Calculated properties

According to DFT (r2SCAN), CaPaPt2P2 (P-3m1) has a total magnetic moment per formula unit of 0.87 μB.

At the PBEsol+SOC level, NpCu2Ge2 (I4/mmm) (remark: other calculations of this phase find no net moment) shows a total magnetic moment per formula unit of 3.44 μB.

At the hybrid DFT (HSE06) level, BaTa₂V₂O₁₁ (#166) shows a net magnetic moment of 0.00 μB per formula unit.

At the r2SCAN+rVV10 level, Cs₆AsBr₂Cl (#14) shows a M_tot per f.u. of 0.00 μB.